Simulation summary

Calculations on BaAg2F8 (I422, No. 97) with r2SCAN meta-GGA yield an electron density of states mass of 12 m_e, an effective density of conduction states at 300 K of 1.1e+21 per cm³, a distance to the next conduction band of 0.01 eV, a hole mass of 4.5 m_e, a hole density of states mass of 4.7 m_e and an effective density of valence states at 300 K of 2.6e+20 per cm³.
With OFR2, we obtain for CrMnAs2 (Pmn21, No. 31) a computed band gap of 0.0 eV.
With r2SCAN+rVV10 with HSE06 band edges, we obtain for substitutional P on the S site in I-Cu2WS4 a zero phonon line (hole capture at charge -1) of 1.22 eV, a relaxation energy (hole capture at charge -1) of 0.09 eV, an emission peak if radiative (hole capture at charge -1) of 1.14 eV and an emission width at 300 K (hole capture at charge -1) of 0.16 eV.
Calculations on a cubic YPd3(111)/ε-ZnO2H2(010) junction with r2SCAN+rVV10 (remark: this method failed a lab check: work of separation) yield a work of separation of 1.65 J/m².
Calculations on G-phase Ta6Fe16Si7 (Fm-3m) with r2SCAN meta-GGA (remark: metallic, and in good metals electrons carry most of the heat) yield a bulk over shear modulus of 1.98, a longitudinal sound speed of 5.70 km/s, a transverse sound speed of 3.13 km/s, a mean sound speed of 3.49 km/s, a Debye temperature of 447 K and a minimum lattice thermal conductivity of 1.2 W/(m K).
With r2SCAN meta-GGA, we obtain for K2PaWO6 (Fm-3m, No. 225) a colour CIELAB (L*) of 33, a colour CIELAB (a*) of -1, a colour CIELAB (b*) of -8 and a colour CIELAB (C*) of 8.
Calculations on KCoP3O9 (P-6c2) with r2SCAN+U yield a quadrupole coupling size (Co) of 94.0 MHz, a highest NQR line (Co) of 20.1 MHz, a field gradient Vzz (P) of -7.57 ×10²¹ V/m² and a field gradient's asymmetry (P) of 0.90.
With r2SCAN+rVV10, we obtain for a trigonal Ta2C(01-11)/chalcopyrite AgGaTe2(103) junction a shortest distance across of 2.30 Å and an interface dipole of 0.04 eV.
Calculations on YAgAl2 (R-3m, No. 166) with r2SCAN meta-GGA yield an electrons per atom (filled shells, Y 4d) of 2.2, a band centre from the Fermi level (filled shells, Y 4d) of -1.85 eV, an electrons per atom (filled shells, Ag 4d) of 9.7, a band centre from the Fermi level (filled shells, Ag 4d) of -5.73 eV, an electrons per atom (filled shells, Al 3p) of 2.4 and a band centre from the Fermi level (filled shells, Al 3p) of -3.10 eV.
Calculations on RbLiBaF4 (Cmcm) with HSE06 hybrid DFT yield a computed least direct gap of 8.83 eV and a computed band gap with spin-orbit coupling of 8.83 eV.
With r2SCAN+rVV10, we obtain for OsCl5 (P-1, No. 2) a net moment of 0.0 μB per atom.
With DD-RSH-CAM, we obtain for Ru in an interstitial position in anatase TiO2 (I41/amd, No. 141) (remark: further charges may be stable) a transition level above valence band (+3/+2) of 2.97 eV, a transition level below conduction band (+3/+2) of 1.67 eV, a transition level above valence band (+2/0) of 4.30 eV and a transition level below conduction band (+2/0) of 0.34 eV.